Simulation summary

Pd3Ag2Se2 (C2/m) | DFT (r2SCAN) | lightness in the CIE L*a*b* color space: 75 | CIELAB a*: 3 | CIELAB yellow-blue coordinate b*: 9 | CIELAB chroma C*: 10
YFe2GaC (Cmcm), double counting: fixed, bands: pbesol, kelvin: 600 | PBEsol+DMFT at 600 K with a fixed double counting | magnetic-ion character at the poorer band edge in DMFT, set to 0 if gapless or if a wide band determines the gap: 0.00 %
tetragonal Ag<sub>2</sub>MgSiS<sub>4</sub> (I-4, tetragonal) | DFT (r2SCAN) | mass density: 3.811 g cm⁻³ | average nearest-neighbor distance: 2.279 angstrom | cell parameter a: 5.704 angstrom | unit cell dimension c: 10.62 angstrom | mean bond length between the Si site and its 4 nearest neighbours: 2.133 angstrom
tetragonal Pt<sub>2</sub>CrNb (P4/mmm, tetragonal) | DFT (r2SCAN) | Cr quadrupolar coupling constant C<sub>Q</sub> (absolute value): 3.53 MHz | highest-frequency Cr NQR line: 1.76 MHz
tetragonal RhFeMgO<sub>4</sub> (P4<sub>1</sub>22, tetragonal) | r2SCAN+U | root mean square atomic displacement (Mg, ∥ c, 298 K): 0.073 angstrom | rms displacement of Mg perpendicular to c at 298 K: 0.073 angstrom | root mean square atomic displacement (Fe, ∥ c, 298 K): 0.070 angstrom | rms displacement of Fe perpendicular to c at 298 K: 0.071 angstrom | root mean square atomic displacement (Rh, ∥ c, 298 K): 0.055 angstrom | rms displacement of Rh perpendicular to c at 298 K: 0.056 angstrom
tetragonal InCa<sub>4</sub>O<sub>5</sub> (I4/m, tetragonal) | DFT (r2SCAN) | Drude plasma energy ħΩ_p: 2.22 eV | √⟨v_F²⟩: 5.53 ×10⁵ m/s | bulk resistivity × electron mean free path: 55.5 ×10⁻¹⁶ Ω m² | lowest free-carrier plasma energy: 0.62 eV | largest intraband plasma frequency: 3.75 eV | resistivity–mean free path product along the best axis: 19.4 ×10⁻¹⁶ Ω m²
monoclinic TiHf<sub>4</sub>Sc (C2, monoclinic) | DFT (r2SCAN) | real dielectric function ε<sub>1</sub>(633 nm): 5.6 | imaginary part of the dielectric constant at a wavelength of 633 nm: 24
C13H10BrN3O3 (P-1) | r2SCAN+rVV10 | average net Bader charge per C atom: 0.48 e | average net Bader charge per H atom: 0.13 e | average net Bader charge per O atom: -1.20 e | average net Bader charge per N atom: -1.30 e | average net Bader charge per Br atom: -0.02 e